compound	symmetry	theory	net moment [μB per formula unit]
Cm2AuP2O	C2/m, monoclinic	DFT (r2SCAN)	0.00